[AM05] Ru₂Al₇ (space group P3̄1m): conventional cell volume = 132.2 Å³, number of atoms in the cell = 9, volume per atom = 14.69 Å³
[PBEsol] ordered InP₀.₅Sb₀.₅ (space group P3m1): unit cell volume = 119.3 Å³, number of atoms in the cell = 4, volume per atom = 29.83 Å³
[SOGGA] ordered Hg₀.₅Zn₀.₅PbTe₂ (space group C2/m): volume of the conventional unit cell (16 atoms) = 452.2 Å³
[HSEsol] α-WC: unit cell volume = 20.30 Å³, number of atoms in the cell = 2